compound, symmetry, functional, result
AlCsO4Si, P6_3, DFT (PBE), unit cell volume (14 atoms) 233.3 Å³; volume per atom 16.66 Å³
Bi6O12W, R-3, DFT (r2SCAN), volume of the conventional unit cell (hexagonal axes) 884.1 Å³; number of atoms in the cell 57; volume per atom 15.51 Å³
MgHfN2, I41/amd, DFT (r2SCAN), cell volume 178.4 Å³; number of atoms in the cell 16
HO2V, Pc, r²SCAN+U, conventional cell volume 66.48 Å³; number of atoms in the cell 8
NaRhSe2, R3m, PET-MAD-S 1.6+D3(BJ) (machine-learned potential), "unit cell volume (hexagonal axes, 12 atoms) 262.0 Å³"
SiTe, Cmc2_1, r²SCAN+D4, unit cell volume (Z = 4) 231.6 Å³
AlAuTi, P6_3/mmc, PET-OMAD-S (machine-learned potential), unit cell volume 95.45 Å³; number of atoms in the cell 6
AgH2N, I-4, DFT (PBEsol), conventional cell volume (Z = 8) 349.2 Å³
Au5InY4, P4/mmm, DFT (r2SCAN), volume of the conventional unit cell (10 atoms) 225.4 Å³
FeMg4O5, P-1, r²SCAN+U, unit cell volume 190.0 Å³; number of atoms in the cell 20
Ir2PdSi2, P-3m1, optB88-vdW, unit cell volume (Z = 1) 75.55 Å³; volume per atom 15.11 Å³
HfSe12Zr3, Cm, rVV10, volume of the conventional unit cell 790.8 Å³; number of formula units Z 2
CdPt2Ga, Fmmm, PET-MAD-S 1.6 (machine-learned potential), volume of the conventional unit cell 256.4 Å³; number of formula units Z 4
AlBiCsH, P3m1, r²SCAN+D3(BJ)-ATM, unit cell volume (Z = 1) 119.6 Å³
PbCdSSe, P3m1, DFT (PBEsol), cell volume (Z = 3) 379.8 Å³
hexagonal C40 Si2Ti, -, DFT (PBEsol), volume of the unit cell 124.4 Å³; number of atoms in the cell 9